At the optB88-vdW level, ScS [P63/mmc] shows a cell volume (Z = 2) of 71.99 Å³.
According to DFT-r2SCAN, Ca4ZnO5 [R-3m] has a cell volume V (hexagonal axes, Z = 3) of 385.5 Å³ and a volume per atom of 12.85 Å³.
According to DFT-PBEsol, NbCo2Ir [Fm-3m] has a unit cell volume of 206.7 Å³ and a number of atoms in the cell of 16.
At the r²SCAN+rVV10 level, VNi8Ga [P4/m] shows a unit cell volume of 107.6 Å³ and a number of formula units Z of 1.
At the MACE-MPA-0 (machine-learned potential) level, CrPt6P [P4/mmm] shows a unit cell volume (Z = 1) of 121.0 Å³.
According to DFT-r2SCAN, La2Re4AlSi3C2 [P4mm] has a conventional cell volume of 191.4 Å³ and a number of formula units Z of 1.
According to DFT-r2SCAN, Ti3WRu3Co [P4mm] has a volume of the conventional unit cell of 113.8 Å³ and a number of atoms in the cell of 8.
At the DFT-PBEsol level, NaCd [Pmmn] shows a volume of the conventional unit cell of 96.39 Å³ and a number of formula units Z of 2.
According to DFT-r2SCAN, BaMg2Ti2O7 [Imm2] has a unit cell volume of 275.5 Å³ and a number of formula units Z of 2.
At the DFT (LDA) level, CaHgGe [Pnma] shows a conventional cell volume of 260.9 Å³ and a number of atoms in the cell of 12.
According to MACE-MPA-0 (machine-learned potential), Ti4RuNi3Si4 [Pm] has a unit cell volume (Z = 1) of 163.4 Å³ and a volume per atom of 13.61 Å³.
At the PET-OMat-S (machine-learned potential) level, HfGeSi [C2/c] shows a volume of the unit cell of 205.0 Å³, a number of formula units Z of 4 and a volume per atom of 17.08 Å³.
At the PET-OMat-S+D3(BJ) (machine-learned potential) level, cubic perovskite cesium calcium chloride [Pm-3m] shows a cell volume V of 157.2 Å³ and a number of atoms in the cell of 5.
According to optPBE-vdW, W2V2CN3 [Cmmm] has a cell volume of 156.9 Å³ and a number of formula units Z of 2.
According to PET-OMAD-S+D3(BJ) (machine-learned potential), ScInN2 [P3m1] has a conventional cell volume of 57.85 Å³ and a number of formula units Z of 1.
At the DFT-r2SCAN level, γ-bismuth tungstate shows a cell volume V (36 atoms) of 499.3 Å³.
At the r²SCAN+U level, Cs2NaCoF6 [C2/m] shows a cell volume of 678.4 Å³ and a number of formula units Z of 4.
At the PET-OMat-S (machine-learned potential) level, YSc2In2N5 [Imm2] shows a volume of the unit cell (20 atoms) of 255.4 Å³ and a volume per atom of 12.77 Å³.
At the DFT-r2SCAN level, HfZr3W8 [R3m] shows a volume of the conventional unit cell (hexagonal axes) of 663.5 Å³ and a number of formula units Z of 3.
According to B3LYP, ordered ZnIn0.875Ga0.125PS [R3m] has a cell volume (hexagonal axes) of 2274 Å³, a number of atoms in the cell of 96 and a volume per atom of 23.69 Å³.
According to SOGGA, CrCu5 [Cmmm] (remark: not the ground state) has a volume of the conventional unit cell of 140.6 Å³ and a number of atoms in the cell of 12.
According to MS2, rock-salt CaSe [Fm-3m] has a cell volume V (Z = 4) of 209.3 Å³.
According to DFT-HSE06, Li2ZnGeS4 [Pc] has a unit cell volume (Z = 2) of 323.5 Å³.
At the DFT (LDA) level, WS2 [Pa-3] shows a unit-cell volume of 195.9 Å³ and a number of formula units Z of 4.
At the r²SCAN+rVV10 level, AsN2Se2 [C2/m] shows a unit cell volume of 224.1 Å³ and a number of atoms in the cell of 10.
At the DFT-HSE06 level, BaLaScZrO6 [R3] shows a cell volume (hexagonal axes) of 422.7 Å³, a number of formula units Z of 3 and a volume per atom of 14.09 Å³.
According to DFT-r2SCAN, ZrTa2N [P4/nmm] has a volume of the unit cell (Z = 2) of 123.0 Å³ and a volume per atom of 15.38 Å³.
According to mBEEF, V4GeSn3 [P-43m] (remark: not the ground state) has a volume of the unit cell of 232.9 Å³, a number of formula units Z of 1 and a volume per atom of 29.11 Å³.
At the optB88-vdW level, indium antimonide shows a conventional cell volume (Z = 4) of 294.7 Å³.
At the MACE-MPA-0 (machine-learned potential) level, MgCd2Zn2O5 [F222] shows a volume of the unit cell of 562.3 Å³ and a number of atoms in the cell of 40.
At the r²SCAN+rVV10 level, Ti3NbAs5 [Cm] shows a volume of the unit cell (Z = 4) of 636.5 Å³.
At the DFT-r2SCAN level, Ba8Te2SeSI4 [Immm] shows a unit cell volume of 1292 Å³ and a number of formula units Z of 2.